Q: What does r2SCAN+rVV10 give for amorphous Hf42Y38Zr20 oxide (remark: a learned potential made the glass)?
A: The density is 7.133 g/cm³, the E is 146.120 GPa, the mean coordination of the cations is 6.526, the mean nearest-neighbour bond distance is 2.197 Å and the formation energy per atom is -3.780 eV/atom.

Task: estimate the r2SCAN result for B₁₀Co₈₀Si₁₀ amorphous alloy (remark: a learned potential made the glass; some cells are partly ordered).
Answer: density 8.16 g/cm³

Q: What does r2SCAN+rVV10 give for amorphous Hf68Al17Zr15 oxide (remark: a learned potential made the glass)?
A: The density is 8.112 g/cm³, the E is 156.162 GPa, the mean coordination of the cations is 6.150, the mean nearest-neighbour bond distance is 2.072 Å and the formation energy per atom is -3.640 eV/atom.

Q: What does r2SCAN give for KCaGd3Y2O5Cl6 [P31m]?
A: The density is 4.01 g/cm³, the formation energy ΔE_cp relative to the most competing phases is 37 meV/atom and the cohesive energy (E_coh) is 5.60 eV/atom.

Q: What does r2SCAN give for amorphous Ta63Zr37 (remark: a learned potential made the glass)?
A: The density is 12.098 g/cm³, the average number of nearest neighbors per atom is 12.557, the mean nearest-neighbour bond distance is 3.075 Å and the formation energy per atom is 0.182 eV/atom.

Q: What does r2SCAN+rVV10 give for a-ZnO-SnO₂ (36 mol% SnO₂, balance ZnO) (remark: a learned potential made the glass)?
A: The density is 6.17 g/cm³.

Q: What does r2SCAN+U give for CuNi₃O₄ [Cmmm]?
A: The density is 6.79 g/cm³ and the formation energy ΔE_cp relative to the most competing phases is 48 meV/atom.

Q: What does r2SCAN give for Y₂In₃Ga₃As₈ [P3m1]?
A: The density is 5.016 g/cm³, the mean distance to the closest neighbouring atom is 2.573 Å, the a-axis lattice constant is 4.225 Å, the length of lattice vector c is 28.50 Å and the mean bond length between the As site and its 4 nearest neighbours is 2.620 Å.